N-type conduction in Tb2SnS5 (Pbam, No. 55) was studied in r²SCAN+SOC (remark: The undoped crystal's own electrons and holes change the coefficient by 10 μV/K or more up to 10¹⁸ per cm³ at 600 K and up to 10¹⁹ at 900 K, and the second set's often at heavier doping and lower temperature too. Those values hang on the gap, and on giving electrons and holes the same relaxation time. r2SCAN usually makes a gap too narrow. In the DFT code and without spin-orbit coupling, HSE06 gives these bands a gap of 0.93 eV), where its largest ratio of power factor to scattering time at 300 K equals 3.1 ×10¹⁰ W/(m K² s), its largest ratio of power factor to scattering time at 600 K equals 11 ×10¹⁰ W/(m K² s) and its largest ratio of power factor to scattering time at 900 K equals 21 ×10¹⁰ W/(m K² s).

Hole transport in NaCl-type TbSb was studied in HSE06, where its largest ratio of power factor to scattering time at 300 K equals 0.18 ×10¹⁰ W/(m K² s), its largest ratio of power factor to scattering time at 600 K equals 0.80 ×10¹⁰ W/(m K² s) and its largest ratio of power factor to scattering time at 900 K equals 1.8 ×10¹⁰ W/(m K² s).

Within HSE06+SOC, hole transport in Tl2CdSnTe4 (I-42m, No. 121) is found to have a largest ratio of power factor to scattering time at 300 K of 3.3 ×10¹⁰ W/(m K² s), a largest ratio of power factor to scattering time at 600 K of 8.1 ×10¹⁰ W/(m K² s) and a largest ratio of power factor to scattering time at 900 K of 14 ×10¹⁰ W/(m K² s).

Within HSE06, n-type conduction in Rb3Er(PO4)2 (P-3m1, No. 164) is found to have a largest ratio of power factor to scattering time at 300 K of 2.8 ×10¹⁰ W/(m K² s), a largest ratio of power factor to scattering time at 600 K of 7.8 ×10¹⁰ W/(m K² s) and a largest ratio of power factor to scattering time at 900 K of 14 ×10¹⁰ W/(m K² s).

Within HSE06+SOC, holes in Cu2B2Se3S (C2) is found to have a peak thermoelectric power factor per relaxation time at 300 K for a thermopower magnitude of 100 μV/K or more of 4.3 ×10¹⁰ W/(m K² s) and a peak thermoelectric power factor per relaxation time at 600 K for a thermopower magnitude of 100 μV/K or more of 23 ×10¹⁰ W/(m K² s).

Hole transport in HgBeS2 (I-42d, No. 122) was studied in r²SCAN+SOC, where its peak thermoelectric power factor per relaxation time at 300 K for a thermopower magnitude of 100 μV/K or more equals 15 ×10¹⁰ W/(m K² s).

Within r²SCAN+SOC, n-type conduction in Bi4Nb2O11 (P-1, No. 2) is found to have a largest ratio of power factor to scattering time at 300 K of 8.4 ×10¹⁰ W/(m K² s), a largest ratio of power factor to scattering time at 600 K of 12 ×10¹⁰ W/(m K² s) and a largest ratio of power factor to scattering time at 900 K of 12 ×10¹⁰ W/(m K² s).

Hole transport in Tl2SnF6 (P-3m1, No. 164) was studied in r²SCAN+SOC, where its largest ratio of power factor to scattering time at 300 K equals 45 ×10¹⁰ W/(m K² s), its largest ratio of power factor to scattering time at 600 K equals 59 ×10¹⁰ W/(m K² s) and its largest ratio of power factor to scattering time at 900 K equals 64 ×10¹⁰ W/(m K² s).

Within r²SCAN+SOC, n-type conduction in SrAg4Sb2 (R-3m, No. 166) (remark: The undoped crystal's own electrons and holes change the coefficient by 10 μV/K or more up to 10²¹ per cm³ at 300 K, up to 10²¹ at 600 K and up to 10²¹ at 900 K, and the second set's often at heavier doping and lower temperature too. Those values hang on the overlap, and on giving electrons and holes the same relaxation time. r2SCAN can close a real gap. HSE06 gives these bands no gap) is found to have a largest ratio of power factor to scattering time at 300 K of 2.9 ×10¹⁰ W/(m K² s), a largest ratio of power factor to scattering time at 600 K of 8.8 ×10¹⁰ W/(m K² s) and a largest ratio of power factor to scattering time at 900 K of 16 ×10¹⁰ W/(m K² s).

Hole transport in Al2SiS (I-42d, No. 122) was studied in HSE06+SOC, where its largest ratio of power factor to scattering time at 300 K equals 32 ×10¹⁰ W/(m K² s), its largest ratio of power factor to scattering time at 600 K equals 71 ×10¹⁰ W/(m K² s) and its largest ratio of power factor to scattering time at 900 K equals 93 ×10¹⁰ W/(m K² s).

Hole transport in Na2PdH4 (I4/mmm, No. 139) was studied in r²SCAN+SOC, where its largest ratio of power factor to scattering time at 300 K equals 13 ×10¹⁰ W/(m K² s), its largest ratio of power factor to scattering time at 600 K equals 23 ×10¹⁰ W/(m K² s) and its largest ratio of power factor to scattering time at 900 K equals 25 ×10¹⁰ W/(m K² s).

Hole transport in C16H16CdO10S (C2, No. 5) was studied in HSE06+SOC (remark: The holes are so heavy that they may hop rather than move in bands, which the calculation assumes), where its largest ratio of power factor to scattering time at 300 K equals 4.1 ×10¹⁰ W/(m K² s), its largest ratio of power factor to scattering time at 600 K equals 3.7 ×10¹⁰ W/(m K² s) and its largest ratio of power factor to scattering time at 900 K equals 3.0 ×10¹⁰ W/(m K² s).